Simulation summary

Within HSE06, interstitial vanadium diffusion in θ-Al2O3 (C2/m, monoclinic) (charge state +2, unpaired electrons: 3) (remark: r2SCAN's barrier changed by +0.36 eV from the smaller supercell to the larger, so it may not be converged in the cell's size; By the program's test, r2SCAN's top is a crossing of two electronic states, and not a smooth saddle) is found to have an E_m along [0 1 0] of 0.84 eV.
Within RPA+ on HSE06's orbitals, O migration by the vacancy mechanism in SiC (3C, on C's site, paired with a vacancy of C, charge +2) (remark: r2SCAN's value in the smaller cell, where this and the later corrections are taken, differs from the larger cell's by 0.21 eV; this method missed its lab check) is found to have a barrier to long-range migration in 3D of 5.11 eV.
Within RPA+ on r²SCAN's orbitals, Pd_i migration in GaN (charge state +2, unpaired electrons: 2) (remark: If the spin changes on the way, to 0 unpaired electrons, the barrier in r2SCAN could be as low as 0.41 eV; If the spin changes on the way, to 0 unpaired electrons, the barrier in HSE06 could be as low as 0.44 eV; this method missed its lab check) is found to have a diffusion barrier in the (0 0 1) plane of 0.72 eV.
Within HSE06, Ag_i migration in ZnSe (charge state +1) is found to have an E_mig for 3D diffusion of 0.34 eV.